Computed values

[HSE06] CaYAlO4 (CALYO) (space group I4mm): high-frequency dielectric constant ε_∞ = 3.66, refraction index = 1.91, n_max − n_min = 0.027, reflectance in the transparent region below the gap = 0.098, electronic polarisability = 8.77 Å³ per formula unit; vs experimental value: CaYAlO4 (I4/mmm): refractive index = 1.9077 (at 589 nm, middle principal value)
[r2SCAN] SrAgF6 (space group R-3m): silver site moment = 0.47 μ_B, fluorine site moment = 0.08 μ_B
[r²SCAN+rVV10] Rb3PmHo2Se6 (space group C2/m) (remark: 4f levels left out): energy above the hull (EAH) = 2 meV/atom, density = 5.49 g/cc
[r²SCAN+rVV10 with HSE06 band edges] ZrS3 (space group P21/m), Br on S's site, site 2e at 0.74 0.25 0.45, in the growth that favours it most (remark: further charges may be stable): defect formation enthalpy with the Fermi energy at midgap = 0.93 eV
[r²SCAN+rVV10] CuAu2InTe4 (space group I-42m): hyperbolic window width = 0.00 eV, mean ε2 over 800–2500 nm (interband only, no Drude term) = 12
[r2SCAN] AlV3O9 (space group C2/c): magnetic moment = 0.00 Bohr magnetons per atom
[r2SCAN] Y3NiRh2In3 (space group P-62m): elastic constant C11 = 144 GPa, elastic constant C12 = 77.8 GPa, elastic constant C13 = 86.9 GPa, elastic constant C33 = 126 GPa, elastic constant C44 = 54.5 GPa
[PBEsol+SOC] alpha-TiAu: a-axis plasma energy = 4.4 eV, ω_p (E ∥ c) = 2.8 eV
[r²SCAN+SOC] Zn2Sn2Sb3P (space group C2): VB spin splitting = 54 meV, VB spin-splitting coefficient α = 3.2 eV Å, spin-splitting energy ΔE (CB) = 34 meV, spin-splitting parameter α of the conduction band = 2.6 eV Å
[r2SCAN] LuTi2AlGa3 (space group Fmm2): average bond length from Al to its 9 closest atoms = 2.781 Å
[SevenNet-l3i5 (machine-learned potential)] AgCu2PSe4 (space group I-42m): polycrystalline shear modulus in the Voigt-Reuss-Hill approximation = 14.83 GPa, Young's modulus (Voigt–Reuss–Hill average) = 40.95 GPa, elastic modulus C11 = 72.46 GPa, elastic modulus C12 = 53.75 GPa, elastic modulus C13 = 49.53 GPa, elastic modulus C33 = 65.57 GPa
[r2SCAN] Fe5Ni (space group P4/mmm), +3% [001] uniaxial strain, lateral dimensions fixed (remark: not the ground state): average distance from each atom to its closest neighbor = 2.473 Å, shortest Ni–neighbor distance in the first coordination shell = 2.473 Å, maximum distance from Ni to its first-shell neighbors = 2.534 Å